DFT results

Crystal  Symmetry  System  Functional  Computed band-gap energy [eV]  expt.
Cs2CuMnI6  I4/mmm  -  HSE06  0.71  -
FrAl₂F₇  P2/m, no. 10  -  HSE06  8.72  -
Li₃PaNp₃S₈  R3̄m, no. 166  -  HSE06  1.48  -
Cs3Gd2Cl9  R-3c  -  r2SCAN+rVV10  4.29  -
AlB₂N₃  Imm2, no. 44  -  r2SCAN0  5.55  -
ZnMnO3  C2/m  -  HSE06  3.18  -
La₄InSbS₉  P4₁2₁2, no. 92  -  PBE0  3.91  optical gap 2.07 eV
Nb₃Ni₄  I4/mmm, no. 139  -  SG4  0.00  -
PdTe₅  P2/m, no. 10  +1.8% shear, axes [100] and [010]  HSE06  0.00  -
lithium orthoniobate (Li₃NbO₄)  I4/mmm, no. 139  -  vdW-DF2  1.09  -
K₂VO₂(PO₄)  P2₁/c, no. 14  -  HSE06  5.10  -
Ce₂TaWN₆  P2₁/c, no. 14  -  r²SCAN  0.00  -
PbCdMn₂F₈  Cmmm, no. 65  -  HSE06  4.32  -
C₆H₈Br₂HgN₂  P1̄, no. 2  -  HSE06  3.82  -
ZnCd₃S₂Se₂  Cm, no. 8  -  M06-SX  2.00  -
PdPtNi₂Te₈  C2/m, no. 12  -  HSE06+D3(BJ)  0.00  -